Crystal & Symmetry & Functional & Calculated volume deformation potential of the minimum direct band gap [eV] & Relative change in magnetic moment per unit volumetric strain, (dM/M)/(dV/V) & Bulk modulus (K) [GPa] \\
\hline
Rb4Mn3Cl10 & I4/mmm & r2SCAN+U+rVV10 & 0.06 & 0.09 & 31.0 \\